When Bi7Nb3O18 (space group P1) is calculated with r2SCAN meta-GGA, the electrons per atom (filled shells, O 2p) is 4.9 and the band centre from the valence band top (filled shells, O 2p) is -2.71 eV.
When Ag2SeS (space group Cm) is calculated with r2SCAN meta-GGA, the mean Bader charge (Ag) is 0.48 e, the mean Bader charge (Se) is -0.36 e and the mean Bader charge (S) is -0.59 e.
When I-42d CuInSe2(110) on F-43m BeTe(110) is calculated with r²SCAN+rVV10 with HSE06 band edges, the valence offset (film less substrate) is -0.09 eV.
We ran r2SCAN meta-GGA on TlSrF5 (space group C2/c) and found that its energy above hull is 0.0 meV/atom, its cohesive energy is 4.18 eV/atom, its density is 6.85 g/cm³ and its formation energy with spin-orbit coupling is -2.983 eV/atom.